At the PBEsol level, Pd2PtNiSi4 (Pm) shows a unit cell volume of 111.9 Å³, a number of formula units Z of 1 and a volume per atom of 13.99 Å³. At the PBE level, Cs2AuAsI6 (Fm-3m) shows a unit cell volume of 1667 Å³ and a number of atoms in the cell of 40. At the PBEsol level, NbZrO4 (P-4m2) shows a unit cell volume (Z = 1) of 63.91 Å³. According to PBEsol, IrPt3 (P4/mmm) has a cell volume (Z = 1) of 59.16 Å³. At the r2SCAN level, Sr2EuWO6 (P2_1/c) shows a unit cell volume (Z = 2) of 290.4 Å³. According to HSE06, Ni5AgSe (P4/mmm) has a cell volume (7 atoms) of 88.51 Å³. According to PET-OMAD-S (machine-learned potential), SrCa2Te3 (P-3m1) has a conventional cell volume of 196.2 Å³ and a number of atoms in the cell of 6. According to rVV10, C34H24O2 (C2/c) has a conventional cell volume of 2268 Å³, a number of formula units Z of 4 and a volume per atom of 9.449 Å³.